r²SCAN with spin–orbit coupling gives rhombohedral Co2 Ru1 Sc4 Sn1 (R$\bar{3}$m) a magnetocrystalline anisotropy K of 0.14 MJ/m³ and an anisotropy energy E$_{ani}$ of 0.061 meV per magnetic atom. r²SCAN with spin–orbit coupling predicts that trigonal Fe1 O8 Tl1 W2 (P$\bar{3}$m1) has a magnetocrystalline anisotropy K of -0.48 MJ/m³ and an anisotropy energy E$_{ani}$ of -0.62 meV per magnetic atom. r²SCAN with spin–orbit coupling predicts that tetragonal In2 Pt9 V1 (P4/mmm) has a magnetocrystalline anisotropy K of 1.67 MJ/m³.